DFT results

* calcite-type BO₃Sc, electrons: HSE06 with spin–orbit coupling Seebeck coefficient (1e+18 cm⁻³ doping, 600 K) -724 uV/K, Seebeck coefficient (1e+19 cm⁻³ doping, 600 K) -526 uV/K, Seebeck coefficient (1e+20 cm⁻³ doping, 600 K) -330 uV/K, Seebeck coefficient (1e+21 cm⁻³ doping, 600 K) -150 uV/K
* P4₁2₁2 SiO₂(001)/F4̄3m ZnS(100) stack: r²SCAN+rVV10 minimum interfacial distance 1.85 Å
* CsAlF₄·2H₂O (C2/c, monoclinic): r2SCAN meta-GGA average frequency weighted by the Cs partial VDOS 63 1/cm, average frequency weighted by the Al partial VDOS 441 1/cm, average frequency weighted by the O partial VDOS 462 1/cm, average frequency weighted by the H partial VDOS 1701 1/cm, average frequency weighted by the F partial VDOS 290 1/cm
* O (P4₂/mnm, tetragonal), at 6 GPa: rev-vdW-DF2 maximum local spin moment 0.806 μ_B
* Fd3̄m Lu₂Ti₂O₇(100)/Pca2₁ ZrO₂(100) heterojunction: r²SCAN+rVV10 with HSE06 band edges ΔEv (Lu₂Ti₂O₇ relative to ZrO₂) -0.68 eV, ΔEc (Lu₂Ti₂O₇ relative to ZrO₂) -1.91 eV
* bismuth indium aluminum sulfide BiInAl₂S₆ (C2/c, monoclinic): r2SCAN meta-GGA bismuth 6s occupation number per atom 2.0, mean energy of the filled bismuth 6s states measured from the valence band edge -9.77 eV, bismuth 6p occupation number per atom 2.1, indium 5s occupation number per atom 0.9, mean energy of the filled indium 5s states measured from the valence band edge -6.37 eV, indium 5p occupation number per atom 1.5
* BaS₆Te₃ (Cmc2₁, orthorhombic): r²SCAN+rVV10 calculated bandgap 0.7 eV
* lanthanum palladium oxide La₃Pd₃O₁₁ (Pn3̄, cubic): r2SCAN meta-GGA V/N 12 Å³/atom
* P4₂/nmc HfO₂(001)/P4₂/mnm MnF₂(100) stack: r²SCAN+rVV10 work of separation (WoS) 1.55 J m⁻², minimum interfacial distance 2.00 Å, dipole-induced potential shift at the interface 1.11 eV
* Sr4Ca6PdIr3 (P1): DFT-LDA (remark: doubtful: it includes the strain energy of another functional's geometry) mixing energy relative to Sr₂Ca₃Ir₂ and Sr₂Ca₃Pd₂ in the C2/m structure -8.669 meV per atom
* B33 NiTi(010) surface (Cmcm, orthorhombic): r2SCAN meta-GGA (remark: on (010), with the saddle 0.40 eV below the gas) r2SCAN NH₃(g) dissociative chemisorption barrier 0.00 eV
* Ca₄Au₅In intermetallic (P4/mmm, tetragonal), neutral Au antisite on the Ca site (14-fold site), 40-atom cell: r2SCAN meta-GGA density of electronic states g(E) within roughly 0.4 eV on either side of the Fermi level 0.480 states/eV per atom
* yttrium bismuth oxide Y₃Bi₅O₁₂ (I4̄3m, cubic): r2SCAN meta-GGA αe 3.46, e⁻ polaron binding energy 190 meV, conduction-band polaron mass 4.0 m0, effective LO phonon energy ħω_LO 52 meV
* BrCsI₂Pb (Pnma, orthorhombic), on the r2SCAN+rVV10 structure: LC-ωPBE calculated bandgap 6.4 eV
* potassium arsenide K₄As₃ (Cmcm, orthorhombic): HSE06 hybrid DFT calculated bandgap 0.6 eV
* barium titanium oxide Ba₂Ti₁₁O₂₄ (P1, triclinic): r2SCAN meta-GGA energy separation between the two highest valence bands 0.05 eV
* SrGa2As2O7 (R32), O vacancy, site 3b at 0 0 0.5, in the growth that favours it most: r²SCAN with HSE06 band edges (remark: further charges may be stable; The perfect crystal gains by a distortion that a defect or a carrier set off in another calculation, so it is probably unstable at 0 K, and these numbers are for the undistorted form) defect formation energy at mid-gap 1.11 eV
* MgGa2O4 (P4122), (100) surface, ending in half a plane of Ga2O4 over MgGa3O4, from the bulk band edges: HSE06 hybrid DFT surface ionization potential (IP) 8.7 eV
* CoNiRh intermetallic (Imm2, orthorhombic): r2SCAN meta-GGA spectral reflectance R(λ) at 450 nm 67 %, spectral reflectance R(λ) at 550 nm 68 %, spectral reflectance R(λ) at 633 nm 69 %, spectral reflectance R(λ) at 650 nm 70 %
* Ru₃PdAl₄ intermetallic (Im3̄m, cubic): PET-OMAD-S (machine-learned potential) V/N 13 Å³/atom
* bismuth sulfide Bi₅S₇ (C2/m, monoclinic): r²SCAN+rVV10 average Bader volume per Bi atom 23.0 Å^3, average Bader volume per S atom 27.6 Å^3
* cesium praseodymium sulfide CsPrS₂ (R3̄m, rhombohedral): BEEF-vdW near-EF spin polarization 100 %
* NaHg2MnCl8 (P-1): r²SCAN+U+rVV10 E_hull 27 meV per atom, ρ_calc 4.31 g/cc, SOC-corrected formation energy -1.121 eV per atom
* Ti3AgZn4 (Pmmm): r2SCAN meta-GGA (remark: metallic, and in good metals electrons carry most of the heat) B/G 3.04, longitudinal sound velocity 4.82 km s⁻¹, S-wave velocity VS 2.30 km s⁻¹, Debye-averaged speed of sound 2.59 km s⁻¹, TD 309 K, glass limit of κ_lat 0.84 W m-1 K-1
* indium vanadium selenide In₇V₄Se₁₄ (P3, trigonal), double counting: fixed, bands: pbesol, kelvin: 600: PBEsol+DMFT at 600 K with a fixed double counting smaller of the magnetic-ion shares of the valence and conduction band edge states in DMFT, taken as 0 when no gap exists or a wide band sets it 0.00 %
* RuCu (P4/mmm): WC density of electronic states g(E) within roughly 0.2 eV on either side of the Fermi level 1.334 states/eV per atom, ⟨vF⟩ 3.853 10⁵ m/s
* zirconium titanium oxide ZrTi₂O₆ (P1, triclinic): r2SCAN meta-GGA NLO coefficient d_powder 1.02 pm/V, largest second-harmonic generation d coefficient for all-parallel polarisations 1.59 pm/V, Miller's delta 0.009 pm/V
* barium silver antimonide BaAgSb (P6₃/mmc, hexagonal), at 300 K: r²SCAN+rVV10 phonon frequency below which 50% of the heat is carried for a grain size of 100 nm 49 1/cm, phonon frequency below which 90% of the heat is carried for a grain size of 100 nm 87 1/cm
* Fe2CoPtN (P4/mmm): r2SCAN meta-GGA imaginary part of the interband dielectric function at 0.5 eV 42, imaginary part of the interband dielectric function at 0.75 eV 30, imaginary part of the interband dielectric function at 1 eV 30, imaginary part of the interband dielectric function at 1.25 eV 31, imaginary part of the interband dielectric function at 1.5 eV 26, imaginary part of the interband dielectric function at 2 eV 22
* Rb4OBr2 (I4/mmm): r²SCAN with spin–orbit coupling (remark: The undoped crystal's own electrons and holes change the coefficient by 10 μV/K or more up to 10¹⁹ per cm³ at 900 K, and the second set's often at heavier doping and lower temperature too. Those values hang on the gap, and on giving electrons and holes the same relaxation time. r2SCAN usually makes a gap too narrow. HSE06 gives these bands a gap of 1.70 eV) intrinsic Seebeck coefficient along the a axis at 600 K -256 uV/K, intrinsic Seebeck coefficient along the a axis at 900 K -162 uV/K, Seebeck coefficient Sc of the undoped material at 600 K -814 uV/K, Seebeck coefficient Sc of the undoped material at 900 K -566 uV/K
* Fm3̄m BaSe(100)/Fm3̄m MgO(100) stack: r²SCAN+rVV10 work of separation (WoS) 0.428 J m⁻², minimum interfacial distance 2.90 Å, dipole-induced potential shift at the interface 0.0674 eV
* Sc4Au3Al (R-3m): r2SCAN meta-GGA intraband plasma frequency 3.67 eV, vF,rms 4.32 ×10⁵ m/s, interconnect figure of merit ρλ 16.7 ×10⁻¹⁶ Ω m², ħω_p,min 2.79 eV, plasma frequency along the direction where it is highest 4.04 eV, ρ × λ (best axis) 14.2 ×10⁻¹⁶ Ω m²